Within r2SCAN, palladium sulfide (space group #131) is found to have a unit cell volume of 75.53 Å³ and a number of atoms in the cell of 4.
FrAc2SbTe2 (space group P-3m1) was studied in r2SCAN+D4, where its unit cell volume (Z = 1) equals 263.7 Å³.